First-principles data

When the Ag-In compound AgIn [R-3m, rhombohedral] is calculated with DFT (r2SCAN), the cell volume V (hexagonal axes) is 124.3 Å³ and the number of formula units Z is 3.
We ran DFT (r2SCAN) on the Ti-Mo-Ir compound Ti2MoIr [Fm-3m, cubic] and found that its unit cell volume is 241.3 Å³ and its number of formula units Z is 4.
We ran HSE06+D3(BJ) on TiZrTaS6 [P3m1] and found that its unit-cell volume is 170.8 Å³ and its number of atoms in the cell is 9.
When WHfTeS3 [Cm] is calculated with rVV10, the cell volume (Z = 2) is 274.4 Å³.
When the rubidium fluoride RbF [P6_3/mmc, hexagonal] is calculated with MS2, the unit-cell volume is 111.3 Å³ and the number of atoms in the cell is 4.
When the Ta-Zn compound TaZn2 [Fd-3m, cubic] is calculated with PET-MAD-S 1.6 (machine-learned potential), the unit cell volume (Z = 8) is 348.4 Å³ and the volume per atom is 14.52 Å³.
We ran DFT (r2SCAN) on the yttrium rhodium boride YRh2B2 [I4/mmm, tetragonal] and found that its volume of the conventional unit cell is 137.3 Å³, its number of atoms in the cell is 10 and its volume per atom is 13.73 Å³.
We ran r2SCAN+rVV10 on K2Y2Se3 [R-3m] and found that its volume of the conventional unit cell (hexagonal axes) is 666.3 Å³ and its number of atoms in the cell is 21.
We ran DFT (r2SCAN) on ordered In0.5Al0.5S [Cm, monoclinic] and found that its unit-cell volume is 397.3 Å³ and its number of atoms in the cell is 16.
We ran r2SCAN+U+rVV10 on the potassium manganese tin chloride K2MnSnCl6 [P-1, triclinic] and found that its unit-cell volume is 276.4 Å³ and its number of formula units Z is 1.
We ran hybrid DFT (HSE06) on MgMoO4 [P-1] and found that its cell volume V (12 atoms) is 130.7 Å³.
We ran rVV10 on ZrTe2 [R-3m] and found that its unit cell volume (hexagonal axes, 18 atoms) is 573.5 Å³.